Simulation summary

[DFT (PBEsol)] Gd3RbTl2S6 (C2/m): unit cell volume (24 atoms) = 624.1 Å³
[r2SCAN+SOC] ZrTa2Nb2 (C2/m): unit cell volume = 189.1 Å³, number of atoms in the cell = 10
[HSE06 hybrid DFT] Cu2InAlS4 (I-4): unit cell volume = 321.1 Å³, number of formula units Z = 2
[optB88-vdW] tetragonal WSi2: unit cell volume (6 atoms) = 82.92 Å³, volume per atom = 13.82 Å³
[PBE+U] KGd2CuS4 (Cmcm): unit cell volume (Z = 4) = 759.4 Å³
[OFR2] Ti2W (P-3m1): unit cell volume = 48.23 Å³, number of formula units Z = 1, volume per atom = 16.08 Å³
[DFT (PBEsol)] VFe4AlGe2 (R-3m): unit cell volume (hexagonal axes) = 269.2 Å³, number of formula units Z = 3
[DFT (PBE)] K2Pt (Fm-3m): unit cell volume (12 atoms) = 450.8 Å³
[MACE-MPA-0 (machine-learned potential)] TiSi2O6 (C2): unit cell volume = 274.0 Å³, number of atoms in the cell = 18
[r2SCAN meta-GGA] CaMnAl (Imma): unit cell volume (12 atoms) = 254.3 Å³
[rVV10] C20H13Br2N (P-1): unit cell volume (Z = 2) = 822.2 Å³, volume per atom = 11.42 Å³
[optPBE-vdW] PtAgCuAl (P42/mmc): unit cell volume (8 atoms) = 119.8 Å³
[rev-vdW-DF2] FeSe (F-43m) (remark: not the ground state): unit cell volume (8 atoms) = 144.6 Å³
[r2SCAN meta-GGA] CsLa4Zn2GeAsO5 (P2/m): unit cell volume = 573.4 Å³, number of atoms in the cell = 28
[r2SCAN+rVV10] LaAcO2Te (Pmmn): unit cell volume (Z = 4) = 464.4 Å³
[PET-MAD-S 1.6 (machine-learned potential)] YAlCO (P63mc): unit cell volume (8 atoms) = 107.6 Å³
[r2SCAN meta-GGA] Ti6TaZn5 (Immm): unit cell volume = 377.3 Å³, number of formula units Z = 2, volume per atom = 15.72 Å³
[MACE-MPA-0+D3(BJ) (machine-learned potential)] brucite-type H2CdO2: unit cell volume (Z = 1) = 50.53 Å³
[r2SCAN+D4] Sr3InPO3 (P63/mmc): unit cell volume = 386.0 Å³, number of atoms in the cell = 16
[MACE-MPA-0 (machine-learned potential)] ordered Hf0.75Ti0.25N (Cmmm): unit cell volume = 179.6 Å³, number of atoms in the cell = 16
[PET-OMAD-S (machine-learned potential)] ordered Cu2Ge0.5Si0.5Sb2 (Amm2) (remark: doubtful: it relaxed to a cell whose proportions differ from the given one's by over 8%): unit cell volume = 393.8 Å³, number of atoms in the cell = 20
[DFT (PBE)] Nb3RuCN2 (I4mm): unit cell volume = 166.0 Å³, number of atoms in the cell = 14
[PET-OMat-S (machine-learned potential)] PbSiCSn (P3m1): unit cell volume = 90.14 Å³, number of atoms in the cell = 4, volume per atom = 22.53 Å³
[PW91] fcc Pd: unit cell volume = 61.45 Å³, number of atoms in the cell = 4
[GFN1-xTB (tight binding)] GaAl4P2As3 (I-4m2): unit cell volume = 435.2 Å³, number of atoms in the cell = 20, volume per atom = 21.76 Å³
[rev-vdW-DF2] Ga2Te3 (I41md): unit cell volume = 716.3 Å³, number of formula units Z = 4
[PET-OMat-S (machine-learned potential)] TiBiFe2O6 (R3): unit cell volume (hexagonal axes) = 364.6 Å³, number of formula units Z = 3
[DFT (PBEsol)] Ni5CuSn6 (P-3m1): unit cell volume = 203.9 Å³, number of atoms in the cell = 12
[DFT (PBEsol)] SrSc2S2Se2 (Cccm): unit cell volume = 741.9 Å³, number of formula units Z = 4
[r2SCAN+U] Cs4UCl7 (C2/m): unit cell volume (Z = 2) = 963.8 Å³, volume per atom = 40.16 Å³
[MACE-MPA-0 (machine-learned potential)] CaAg2SiS4 (I222): unit cell volume = 340.5 Å³, number of formula units Z = 2, volume per atom = 21.28 Å³
[MACE-MPA-0+D3(BJ) (machine-learned potential)] ordered LaHf0.5Zr0.5NO2 (C2): unit cell volume = 279.0 Å³, number of atoms in the cell = 20